When monoclinic MnSbS2 [P2/c] is calculated with r2SCAN, the cell volume is 167.8 Å³, the number of formula units Z is 2 and the volume per atom is 20.97 Å³.
We ran SevenNet-l3i5+D3(BJ) (machine-learned potential) on rhombohedral K3TeO3F3 [R3] and found that its unit cell volume (hexagonal axes, Z = 3) is 519.9 Å³.